At the DFT-r2SCAN level, a chalcopyrite As₂BeSn(101) slab (outermost layer Sn, subsurface As) shows a work function of 4.88 eV. According to r²SCAN+rVV10, Br₃C₂Ce₄I₂ (C2/m) has a nearest neighbours (C–C) of 1.41 Å, a nearest neighbours (Ce–C) of 2.28 Å, a nearest neighbours (Ce–Br) of 2.97 Å and a nearest neighbours (Ce–I) of 3.22 Å. According to DFT-r2SCAN, a Ni₂PRh(001) slab (I-4) has a work function of 4.98 eV. At the PBE0-1/3 level, Al₃Ga₂NP₄ (R3m) shows a computed smallest direct gap of 2.299 eV. According to r²SCAN+U, AgMnInCl6 (P42nm) has a field gradient Vzz (In) of 2.80 ×10²¹ V/m², a field gradient's asymmetry (In) of 0.91, a quadrupole coupling size (In) of 52.3 MHz and a highest NQR line (In) of 8.10 MHz. At the DFT-r2SCAN level, AgGa6Sn (P-1) shows a permittivity at 633 nm (ε1) of -29 and a permittivity at 633 nm (ε2) of 31. At the r²SCAN+U+rVV10 level, Br₆Cl₂CoNa₆ (R-3m) shows a net moment of 0.00 μB per atom. According to DFT-r2SCAN, the (0001) surface of LaAuSn (P63mc) (ending in half a plane of La over Sn) has a work function of 2.26 eV.